First-principles data

GGA-PBEsol gives B2 MgTl (Pm-3m) an average linear thermal expansion coefficient at 300 K of 28.45 10⁻⁶/K, a mean Gruneisen parameter ⟨γ⟩ (300 K) of 1.965, an isobaric heat capacity Cp at T = 300 K of 51.68 J/(mol K) and a standard entropy at 298.15 K of 97.08 J/(mol K).

PBEsol, quasi-harmonic to first order, at constant pressure, with the electrons' part, if any predicts that CaMgTl₂ (Fm-3m) has a heat capacity at constant pressure at 300 K by PBEsol of 102.0 J/(mol K).

When LaAl2 (Fd-3m) is measured, the Sommerfeld coefficient is 11.01 mJ/(mol K²) (cubic Laves, specific heat). PBEsol with the coupling to phonons predicts that cubic Laves phase lanthanum dialuminide has a linear specific heat coefficient of 7.64 mJ/(mol K²).

PBEsol, harmonic predicts that Be₂BPN₄ (I-4) has a ratio of upper to lower edge frequency of the lowest phonon band gap (PBEsol, 1 if no gap) of 1, a ZPE (PBEsol) of 129.1 meV/atom and a vibrational entropy at 298 K (PBEsol) of 45.6 J/(mol K).